DFT results

monoclinic HfO₂ (P2₁/c), substitutional Lu on the Hf site neighboring substitutional S on the O site
functional: DFT (r2SCAN)
remark: the host may rearrange around Lu_Hf–S_O(+5); Lu_Hf–S_O(+5) may not be converged; a level of Lu_Hf–S_O may be missing
(5+/3+) charge transition level above the VBM: 0.47 eV

Sb₂Te₅ (Fdd2), in the As₂Te₅ lattice
functional: optPBE-vdW
remark: doubtful: it relaxed to a cell whose proportions differ from the given one's by over 8%
computed energy gap: 0.6 eV

Cd2HgZnSe3S (Pmm2)
functional: DFT (PBEsol)
transverse acoustic velocity vT in polycrystalline form: 1.719 km/s
elastic-constant Debye temperature TD: 194.9 K

Mn₃Pb (P4mm)
functional: hybrid DFT (HSE06)
volume per atom: 20 Å³/atom